Computed values

Ti2Mo2SeTe7 (P3m1)
functional: rev-vdW-DF2
cell volume V: 305.5 Å³
number of formula units Z: 1
volume per atom: 25.46 Å³

tetragonal Co2P (I4/mmm)
functional: DFT-LDA
volume of the conventional unit cell (Z = 2): 64.93 Å³

rhombohedral CN4ThZr (R3m)
functional: r2SCAN meta-GGA
cell volume V (hexagonal axes): 333.5 Å³
number of atoms in the cell: 21

cubic Ba2LaO6Sb (Fm-3m)
functional: r2SCAN meta-GGA
unit-cell volume: 649.9 Å³
number of atoms in the cell: 40

orthorhombic CaO8TeZr2 (Cmmm)
functional: DFT (PBEsol)
unit cell volume: 305.8 Å³
number of formula units Z: 2

CsCdH3 (Pm-3m)
functional: r2SCAN meta-GGA
volume of the unit cell: 79.35 Å³
number of atoms in the cell: 5

CoSb3 skutterudite
functional: AM05
volume of the unit cell: 722.6 Å³
number of atoms in the cell: 32

orthorhombic In2La5Ru (Pbam)
functional: r2SCAN meta-GGA
conventional cell volume (16 atoms): 513.1 Å³

CaYAlSiO6 (Pc)
functional: r2SCAN meta-GGA
volume of the unit cell (Z = 2): 193.0 Å³
volume per atom: 9.650 Å³

tetragonal Cl2Mg4NSb (I-4m2)
functional: SevenNet-0 (machine-learned potential)
cell volume V (Z = 2): 331.2 Å³

orthorhombic Bi3Ga2In4P3 (Pmm2)
functional: r2SCAN meta-GGA
cell volume V (Z = 1): 354.5 Å³

gray As (R-3m)
functional: DFT (PBEsol)
cell volume V (hexagonal axes, 6 atoms): 125.5 Å³

orthorhombic F4LuRb (Pnma)
functional: r2SCAN meta-GGA
unit cell volume (48 atoms): 923.0 Å³
volume per atom: 19.23 Å³

orthorhombic Fe2Ge2Hf (Pbcm)
functional: r2SCAN meta-GGA
unit cell volume (20 atoms): 289.2 Å³
volume per atom: 14.46 Å³

rhombohedral AsCa2Rh3 (R-3m)
functional: r2SCAN meta-GGA
unit cell volume (hexagonal axes, Z = 3): 315.0 Å³

TiPdCdZn (Pmm2)
functional: DFT (PBEsol)
volume of the conventional unit cell (4 atoms): 63.94 Å³

perovskite O3PrSc
functional: DFT (PBE)
unit cell volume (Z = 4): 267.8 Å³
volume per atom: 13.39 Å³

rhombohedral Co12Mn5Y2 (R-3m)
functional: r2SCAN meta-GGA
unit cell volume (hexagonal axes, 57 atoms): 768.9 Å³

monoclinic Al4As6In3Sb (Cm)
functional: HSEsol
volume of the conventional unit cell: 708.7 Å³
number of formula units Z: 2
volume per atom: 25.31 Å³

tetragonal PtRuScSn (I-4m2)
functional: HSE06 hybrid DFT
unit-cell volume (8 atoms): 133.0 Å³

Hf2PS2 (R-3m)
functional: r2SCAN meta-GGA
conventional cell volume (hexagonal axes): 317.9 Å³
number of atoms in the cell: 15
volume per atom: 21.19 Å³

cubic perovskite BaCrO3 (Pm-3m)
functional: r2SCAN-L
remark: not the ground state
unit-cell volume: 60.37 Å³
number of atoms in the cell: 5

PmTaO4 (P2/c)
functional: r2SCAN meta-GGA
unit cell volume: 156.4 Å³
number of atoms in the cell: 12

tetragonal GeO6ScTa (P42nm)
functional: r2SCAN meta-GGA
cell volume: 197.4 Å³
number of atoms in the cell: 18